First-principles data

HoNiGa₂ (space group Cmcm)
functional: r²SCAN
volume of the unit cell (Z = 4): 268.6 Å³

GaAl₂BN₄ (space group Pmm2)
functional: GGA-PBEsol
volume of the unit cell (Z = 1): 75.40 Å³

simple cubic As
functional: PBE+D3(BJ)
volume of the unit cell (1 atom): 19.49 Å³
volume per atom: 19.49 Å³

IrAsSe (space group P2₁3)
functional: MACE-MPA-0 (machine-learned potential)
volume of the unit cell (Z = 4): 216.6 Å³

MnNi₄Zn₃ (space group I4/mmm)
functional: r²SCAN
volume of the unit cell (Z = 2): 187.8 Å³
volume per atom: 11.74 Å³

Pt₄CuBe₂ (space group I4/mmm)
functional: r²SCAN
volume of the unit cell (Z = 2): 175.3 Å³
volume per atom: 12.52 Å³

Cs₅Mn₂FeO₆ (space group I4̄2d)
functional: PBE+U
volume of the unit cell (Z = 4): 1368 Å³

Ga₄SeS₃ (space group P3m1)
functional: PET-OMat-S+D3(BJ) (machine-learned potential)
volume of the unit cell: 178.0 Å³
number of atoms in the cell: 8